First-principles data

[r2SCAN meta-GGA] AlNi3Ta2 in P6_3/mmc: average interband contribution to Im(ε) in the 800–2500 nm range = 47
[r2SCAN meta-GGA] B5H2InO10 in C2: average second-order on-site IFC of In atoms = 243 N/m, average second-order on-site IFC of H atoms = 143 N/m, average second-order on-site IFC of B atoms = 516 N/m, average second-order on-site IFC of O atoms = 430 N/m
[r2SCAN meta-GGA] C2NbTi in P4/mmm, (001) surface, outermost layer NbC, subsurface TiC: work function = 3.6 eV
[HSE06+D3] Br2FLa in P6_3/mmc, uniaxial strain ε = +1.5% along [11-20] (remark: doubtful: the cell may not be fully relaxed): theoretical lowest direct bandgap = 5.117 eV